First-principles data

formula  space group  theory  computed direct band gap with SOC [eV]
TlKGe2O6  C2/c  r2SCAN  2.14
NaAcOsO6  P312  r2SCAN  1.27